Calculated properties

Rn in No. 229 by LDA+SOC → unit-cell volume (2 atoms) 111.6 Å³
Na$_2$Ni$_3$Cl$_8$ in No. 166 by r²SCAN+U → unit-cell volume (hexagonal axes) 848.2 Å³, number of atoms in the cell 39, volume per atom 21.75 Å³
Ag2NiSn in Pm by DFT (PBE) → unit-cell volume 139.9 Å³, number of formula units Z 2
CaSeO$_4$ in No. 88 by DFT (r2SCAN) → unit-cell volume (Z = 4) 297.1 Å³, volume per atom 12.38 Å³
SnPt2S2Se4 in Cm by DFT (LDA) (remark: doubtful: it relaxed to a cell whose proportions differ from the given one's by over 8%) → unit-cell volume 366.8 Å³, number of formula units Z 2
ZrZn$_2$Ga in No. 139 by r²SCAN+SOC → unit-cell volume (8 atoms) 135.1 Å³
NaMgGeTe$_3$ in No. 162 by DFT (r2SCAN) → unit-cell volume 367.1 Å³, number of atoms in the cell 12, volume per atom 30.59 Å³
rock-salt SnTe in Fm-3m by rMS-RPBEl → unit-cell volume (Z = 4) 256.9 Å³, volume per atom 32.11 Å³